* Mg3Pd2CuGa3 (P-62m): r2SCAN meta-GGA cell volume V (9 atoms) 143.4 Å³, volume per atom 15.93 Å³